First-principles data

## Mo2BC (molybdenum borocarbide) in Cmcm
r²SCAN results
EFG tensor eigenvalue Vzz for B: -0.32 ×10²¹ V/m²
quadrupole asymmetry parameter for boron: 0.74
magnitude of the B quadrupole coupling constant: 0.316 MHz
highest B NQR frequency: 0.172 MHz
EFG tensor eigenvalue Vzz for C: -0.19 ×10²¹ V/m²
quadrupole asymmetry parameter for carbon: 0.11

## ordered HfSe0.5S1.5 in P-3m1
r2SCAN+rVV10 results
DOS effective mass md* of the conduction band: 0.61 m_e
effective density of states in the conduction band at 300 K: 1.2e+19 cm⁻³
energy distance from the lowest conduction band to the next: 0.17 eV
hole effective mass: 0.73 m_e
hole density-of-states effective mass: 2.8 m_e
300 K effective density of valence-band states NV: 1.2e+20 cm⁻³

## Sr3YFeN4 in P-1
r²SCAN results
cell volume per atom: 17 Å3/atom

## PbLa2Br2 in P-3m1
HSE06 results
calculated Eg (direct): 0.82 eV
calculated electronic band gap Eg with SOC included: 0.16 eV
calculated direct gap Eg,dir with spin-orbit coupling included: 0.68 eV

## Na15Sc7Ir8O30 in C2/m
HSE06 results
total magnetic moment per atom: 0.0 μ_B/atom

## KNa2Sn2I7 in Imm2
r2SCAN+rVV10 results
magnitude of the Na quadrupole coupling constant: 0.199 MHz
highest Na NQR frequency: 0.100 MHz
EFG tensor eigenvalue Vzz for Sn: 1.78 ×10²¹ V/m²
quadrupole asymmetry parameter for tin: 0.99

## Ba8ZnGe2 in C2/m
r²SCAN results
Ba 5d projected DOS at the Fermi level (states/eV per Ba atom): 0.37
Zn 3d projected DOS at the Fermi level (states/eV per Zn atom): 0.003
Ge 4s projected DOS at the Fermi level (states/eV per Ge atom): 0.012
Ge 4p projected DOS at the Fermi level (states/eV per Ge atom): 0.10

## TlCu2VTe4 in Cc, temperature: 600, bands: hse06, carriers: holes, doping: 19
strained cells' stresses (r2SCAN+rVV10) results
longitudinal elastic constant supplied to AMSET: 36 GPa

## AlN (aluminum nitride), substitutional Ca impurity at the Al site adjacent to a substitutional B impurity at the Al site (Ca_Al–B_Al)
PBE0 results
binding energy Eb for (B_Al–Ca_Al)^+ from B_Al^+ + Ca_Al^0 (> 0 is attractive): 0.84 eV
binding energy Eb for (B_Al–Ca_Al)^0 from B_Al^0 + Ca_Al^0 (> 0 is attractive): 0.91 eV
binding energy Eb for (B_Al–Ca_Al)^- from B_Al^0 + Ca_Al^- (> 0 is attractive): 0.38 eV

## Sc5Sn3Se in P63/mcm, 119Sn Mössbauer spectrum
r²SCAN results
Sn isomer shift δ (vs. CaSnO3 or SnO2): 1.82 mm/s
quadrupolar splitting for Sn: -1.02 mm/s
EFG tensor eigenvalue Vzz for Sn: 12.3 ×10²¹ V/m²
quadrupole asymmetry parameter for tin: 0.06

## Mn5Cr3O16 in Cm
r2SCAN+U results
energy above hull (E_hull): 77 meV atom⁻¹
calculated density: 4.65 g/cm3

## In3Se4 in R-3m, atomically thin sheet, 2-layer
HSE06+D3(BJ) results
average DOS within approximately ±0.2 eV of the Fermi level: 0.141 states/eV per atom

## SrMgCdN2 in I4mm, in the unit cell of SrMgZnN2
HSE12s results
calculated band-gap energy: 1.1 eV

## Ti3Sb in I4/mcm
r²SCAN results
maximum spin moment within an atomic sphere: 0.28 μB
energy by which the best altermagnetic configuration is favored over the best non-altermagnetic one: -2.1 meV per magnetic atom

## 6H-lead iodide in P3m1
r2SCAN+rVV10 results
pressure coefficient of the band gap dE_g/dP: -144 meV/GPa
calculated hydrostatic deformation potential of the gap (dE_g/dlnV): 2.05 eV
calculated dE_g^dir/d ln V: 2.05 eV
bulk modulus of elasticity: 14.2 GPa
measured: PbI2 (CdI2 type, P-3m1): bulk modulus 14.71 GPa (298 K, isothermal, Hill average of single-crystal elastic constants, Brillouin scattering); PbI2 (phase not stated): pressure slope of the gap -165 meV/GPa (80 K, shift of n = 1 exciton peak)

## Rb2MgHf2O6 in R-3
r2SCAN shifted to the HSE06 gap results
ordinary refractive index at 589 nm: 1.85
nc(589 nm): 1.76

## Sr2AuSb in Fm-3m, (110) surface, 11.0 Å film
r²SCAN results
E_vac − E_VBM: 3.3 eV

## K4BN2Cl in C2/m
r²SCAN results
calculated density: 2.03 g/cm3
E_hull (compound itself excluded from the hull): 22 meV atom⁻¹
cohesive energy (E_coh): 3.52 eV per atom

## RbKSnS3 in P-1, 119Sn Mössbauer resonance
r2SCAN+rVV10 results
Sn isomer shift δ (vs. CaSnO3 or SnO2): 1.29 mm/s
quadrupolar splitting for Sn: 1.34 mm/s
EFG tensor eigenvalue Vzz for Sn: 14.0 ×10²¹ V/m²
quadrupole asymmetry parameter for tin: 1

## InRuO4 in P2_1/c
r2SCAN shifted to the HSE06 gap results
calculated E_onset − Eg: 0.16 eV
direct absorption onset at α = 10 μm⁻¹: 2.21 eV
α_direct at λ = 589 nm: 4.7 per μm
theoretical maximum power conversion efficiency of a 0.5 μm thick solar cell from direct absorption: 21.7 %

## ordered Hf0.5Zr0.5Si in Pmn2_1
r²SCAN results
worst-axis ρ0λ: 34.9 ×10⁻¹⁶ Ω m²

## dhcp lanthanum, Si at infinite dilution
r²SCAN results
remark: it replaces La
dissolution energy from the elemental solute: -0.99 eV
solution energy at the solubility limit: 0.82 eV
relaxation volume ΔV_rel: -46.5 Å³ per solute atom

## a-SiSrCaYOx (Si:Sr:Ca:Y = 50:20:16:14)
r²SCAN results
remark: a learned potential made the glass
static dielectric constant: 9.53

## Sb2OTe2 in C2/m
r2SCAN with spin–orbit coupling results
remark: The undoped crystal's own electrons and holes change the coefficient by 10 μV/K or more up to 10¹⁹ per cm³ at 300 K, up to 10²⁰ at 600 K and up to 10²⁰ at 900 K, and the second set's often at heavier doping and lower temperature too. Those values, of which some even have their sign reversed, hang on the gap, and on giving electrons and holes the same relaxation time. r2SCAN usually makes a gap too narrow. HSE06 gives these bands a gap of 0.35 eV
undoped Seebeck coefficient at 300 K in the density-of-states scattering model: -218 μV/K
undoped Seebeck coefficient at 600 K in the density-of-states scattering model: -206 μV/K
undoped Seebeck coefficient at 900 K in the density-of-states scattering model: -196 μV/K

## Nb3CN2 in I4/mmm
r²SCAN results
calculated density: 8.043 g/cm3
mean distance to the closest neighbouring atom: 2.163 angstrom
lattice parameter a: 3.138 angstrom
lattice parameter c: 13.36 angstrom
average of the 6 shortest interatomic distances from the Nb site: 2.225 angstrom

## W2Ir4CuNi in P4/nmm, (001) in-plane biaxial strain of +3%
GGA-PBEsol results
cell volume per atom: 14 Å3/atom

## AgIn2AlSb2Te2 in P-4m2
G0W0@r2SCAN (with r2SCAN's spin-orbit coupling added) results
calculated minimum direct band gap (G0W0+SOC): 0.69 eV
lowest direct bandgap relative to the fundamental bandgap (one-shot GW with spin-orbit interaction): 0.00 eV

## Mn2C in I4_1/amd, (100) face
r²SCAN results
work function Φ: 4.3 eV

## Zn4O(AsO4)2 in P2_1/c, substitutional N impurity at the O site (N_O), crystallographic site 4e, x/a = 0.28, y/b = 0.18, z/c = 0.15
HSE06 results
trap level Et − Ev (+/0): 0.82 eV
trap depth Ec − Et (+/0): 2.98 eV
trap level Et − Ev (0/-): 1.33 eV
trap depth Ec − Et (0/-): 2.47 eV

## Al2Co5Ni in I4/mmm
EAM (force field) results
c44: 64.44 GPa
Voigt-Reuss-Hill Poisson ratio ν_VRH: 0.354
longitudinal sound speed in the polycrystalline material: 5.187 km s⁻¹
transverse wave speed cT in a polycrystalline solid: 2.463 km s⁻¹
Debye temperature (elastic): 356.8 K

## BaFe2(P2O7)2 in P-1
HSE06 results
calculated band-gap energy: 4.2 eV

## Li4Sn3Se8 in R-3m
r2SCAN shifted to the HSE06 gap results
ordinary refractive index at 589 nm: 3.01
nc(589 nm): 2.83